Q: What does DFT (PBEsol) give for Hf2Ir2Zn (P4/mbm)?
A: The density of states N(E) averaged over approximately E_F ± 0.2 eV is 0.720 states/eV per atom.

Task: estimate the MS2 result for HfGe (Fm-3m).
Answer: density of states N(E) averaged over approximately E_F ± 0.2 eV 0.265 states/eV per atom and ⟨v_F⟩ 4.953 10⁵ m/s